Simulation summary

Within r2SCAN+D4, tetragonal Mg₂SiTe₄ [I4̄2m] is found to have a unit cell volume (14 atoms) of 477.4 Å³.
Within r2SCAN+D3(BJ), orthorhombic C₄H₉NO₃ [P2₁2₁2₁] is found to have a unit cell volume (68 atoms) of 518.0 Å³.
Within GGA-PBEsol, In2SnSe [Fdd2] is found to have a unit cell volume (Z = 8) of 1033 Å³.
Within r2SCAN-L, tetragonal CuRuW₂ [P4/mmm] is found to have a unit cell volume (Z = 1) of 57.73 Å³.
Within PET-MAD-S 1.6 (machine-learned potential), tetragonal AgYF₄ [P4/mmm] is found to have a unit cell volume (Z = 1) of 84.75 Å³.
Within TM, tetragonal CuAu₃ [I4/mmm] is found to have a unit cell volume of 126.1 Å³ and a number of atoms in the cell of 8.
Within r²SCAN, tetragonal LaSi₂TaO₈ [I4̄m2] is found to have a unit cell volume (Z = 2) of 283.2 Å³.
Within r2SCAN+U+rVV10, CoReCl6 [P-6] is found to have a unit cell volume of 352.5 Å³ and a number of formula units Z of 2.
Within r²SCAN, SrAu2SnSe4 [C2221] is found to have a unit cell volume (32 atoms) of 884.5 Å³.
Within HISS, monoclinic CuLiNi₄ [P2/m] (remark: doubtful) is found to have a unit cell volume (6 atoms) of 70.13 Å³ and a volume per atom of 11.69 Å³.
Within r2SCAN+SOC, Y2HfN3 [P-3m1] is found to have a unit cell volume (6 atoms) of 80.48 Å³.
SiC [Imm2] was studied in GGA-PBE, where its unit cell volume (12 atoms) equals 129.0 Å³.